hybrid DFT (HSE06) gives a (001) film of Hf2PtAu (about 13 Å thick (on the ordered crystal's own axes), with Ti for the outermost Hf) a magnetic moment per atom of 0.17 μB per atom.
r2SCAN+U predicts that PtVO4 [P-421m] has a magnetic moment per atom of 0.00 μB per atom.
DFT (r2SCAN) gives copper manganese selenide (CuMnSe4) [P21/c, #14] a magnetic moment per atom of 0.69 μB per atom.
DFT (r2SCAN) gives cobalt titanium selenide (CoTi2Se4) [C2/m, #12] a magnetic moment per atom of 0.00 μB per atom.
DFT (r2SCAN) gives Fe2CuCsSe3S [Imm2, #44] a magnetic moment per atom of 0.00 μB per atom.
hybrid DFT (HSE06) predicts that Ga2GeO5 [P-1] has a magnetic moment per atom of 0.00 μB per atom.
DFT-PBEsol predicts that scandium nitride (Sc8N7) [Fm-3m, #225] has a magnetic moment per atom of 0.00 μB per atom.
DFT (r2SCAN) predicts that FeCu2SiS4 [I-42m, #121] has a magnetic moment per atom of 0.00 μB per atom.
DFT (r2SCAN) predicts that thallium palladium fluoride (TlPdF4) [C2/c, #15] has a magnetic moment per atom of 0.00 μB per atom.
OFR2 predicts that C40 tantalum disilicide has a magnetic moment per atom of 0.00 μB per atom.
DFT (r2SCAN) gives scandium titanium oxide (Sc2Ti2O7) [C2/m, #12] a magnetic moment per atom of 0.00 μB per atom.
DFT (r2SCAN) gives cesium vanadium oxide (CsV7O16) [P-4, #81] (remark: the magnetic order is undecided) a magnetic moment per atom of 0.11 μB per atom.
r2SCAN+D4 gives C12H11BNF3 [P1] a magnetic moment per atom of 0.00 μB per atom.
DFT (r2SCAN) gives silver palladium gallium oxide (Ag3PdGaO4) [P4/nmm, #129] a magnetic moment per atom of 0.00 μB per atom.
PBE0 gives CoTiO3 [R-3] (remark: in its own antiferromagnetic order) a magnetic moment per atom of 0.00 μB per atom.
OFR2 gives Nb2VPt [P42/mmc] (spins ferromagnetic) a magnetic moment per atom of 0.19 μB per atom.
r2SCAN+rVV10 gives yttrium vanadium telluride (Y2VTe5) [R-3m, #166] (remark: the magnetic order is undecided) a magnetic moment per atom of 0.19 μB per atom.
r2SCAN+rVV10 predicts that bismuth cadmium selenide (Bi2CdSe4) [R-3m, #166] has a magnetic moment per atom of 0.00 μB per atom.
r2SCAN+U predicts that ferrous orthotitanate [C2/m, #12] has a magnetic moment per atom of 1.14 μB per atom. In the lab, Fe2TiO4 (spinel, Fd-3m) shows a saturation moment per atom of 0.0514 μB.
DFT-PBEsol predicts that RhPtNiGa [F-43m] has a magnetic moment per atom of 0.23 μB per atom.
r2SCAN+rVV10 gives sodium titanium vanadium telluride (NaTiVTe4) [P1, #1] a magnetic moment per atom of 0.32 μB per atom.
r2SCAN+rVV10 gives sodium uranium selenide (Na5USe5) [C2/m, #12] a magnetic moment per atom of 0.00 μB per atom.
DFT (r2SCAN) gives cesium mercury sulfide (Cs2Hg2S3) [Amm2, #38] a magnetic moment per atom of 0.00 μB per atom.
DFT (r2SCAN) predicts that magnesium vanadium germanide (MgVGe) [P4/nmm, #129] has a magnetic moment per atom of 0.00 μB per atom.